DFT results

rhombohedral Hf12PN15 [R3] / r2SCANh / calculated E_gap with SO coupling: 1.68 eV / crystallographic density D_x: 12.50 g/cm³ / formation energy with respect to competing phases: 190 meV/atom
Mg2CdZn2S5 [I-4m2] / DD-r2SCANH with spin-orbit coupling / excess of the smallest direct bandgap over the fundamental bandgap at the DD-r2SCANH level: 0.00 eV
orthorhombic HfMnP [Pnma] / DFT (r2SCAN) / bulk modulus B: 177 GPa
orthorhombic Sr2Rh3 [Cmce] / DFT (r2SCAN) / n(Rh 4d) per atom summed over filled states: 8.6 / band center ε_4d − E_F of occupied Rh states: -2.01 eV